Simulation summary

indium monoiodide (Cmcm) by r2SCAN+rVV10 -> ρ_calc 5.58 g/cm^3, energy relative to competing phases -50 meV/atom, cohesive energy 2.57 eV per atom [measured: density = 5.32 g/cm³, cohesive energy = 2.35 eV per atom]